First-principles data

## C10H9BrRu (space group P2_1/m, #11)
r2SCAN+rVV10 shifted to the HSE06 gap results
refractive index at long wavelengths: 1.89
electronic permittivity: 3.56
refractive index at 589 nm: 1.92
birefringence at long wavelengths: 0.240
birefringence at 589 nm: 0.280
Abbe number: 33